Calculated properties

When Mn₂RuIr₉ [#123] is calculated with r2SCAN, the K0 is 311 GPa.
We ran HSE06 on F on O's site next to a vacancy of Ti in anatase TiO2 [I41/amd] (remark: the host may rearrange around F_O–v_Ti(+2); shallow levels aren't counted) and found that its q_max (most positive stable charge) is 2 e.
When a TiC(100) (Fm3̄m)/CuBSe₂(110) (I4̄2d) junction is calculated with r2SCAN+rVV10 (remark: this method failed a lab check: work of separation), the ideal work of separation (W_sep) is 0.57 J/m².
When FeTiTe [#216] (T = 600 K) is calculated with r2SCAN, the κ_lat is 12 W/m·K, the monoisotopic lattice thermal conductivity is 12 W/m·K, the lattice thermal conductivity κL for 100 nm grains is 8.4 W/m·K, the thermal diffusivity of the lattice is 4.9 mm²/s, the volumetric heat capacity at constant volume is 2.43 MJ/(m³ K) and the heat-capacity-weighted anharmonic phonon linewidth as a percentage of frequency is 0.91.
When Rb₃WCl₇ [#127] is calculated with r2SCAN+U+rVV10, the formation enthalpy is -1.74 eV/atom.
When the BaGe₇P₁₂ (101̄1) surface [#148] (outermost layer Ge, subsurface P, from the bulk band edges) is calculated with HSE06, the CBM depth below vacuum is 3.85 eV.
We ran SCAN+rVV10 on the KAuTe₂ (100) surface [#127] (film thickness 4.0 Å) (remark: doubtful: it includes the strain energy of another functional's geometry) and found that its specific surface energy is 0.24 J/m².
When BaMn₂Se₃ [#63] is calculated with r2SCAN+rVV10, the maximum sphere-projected spin moment is 4.40 Bohr magnetons and the energy difference E_non-AM − EAM between the most stable non-altermagnetic and altermagnetic orders is -45 meV per magnetic atom.
When CaMg4Te5 [C2/m] is calculated with HSE06, the theoretical min. direct gap is 2.06 eV and the theoretical electronic band gap Eg with SOC included is 1.26 eV.
We ran r2SCAN on La3Pd4Al7 [C2/m] (remark: metallic, and in good metals electrons carry most of the heat) and found that its Pugh's ductility index (B/G) is 2.61, its speed of longitudinal sound waves is 4.81 km s⁻¹, its S-wave velocity VS is 2.42 km s⁻¹, its average sound velocity is 2.71 km s⁻¹, its TD is 298 K and its lower limit of lattice thermal conductivity is 0.73 W/m·K.
We ran r2SCAN on the (100) surface of HgAlSiO4(OH) [Pnma] and found that its specific surface energy is 0.95 J/m².
We ran r2SCAN on the (101) surface of YPtSi [Pnma] (ending in Y2PtSi over Pt) and found that its isotropic surface stress f (tensile positive) is 1.0 N/m.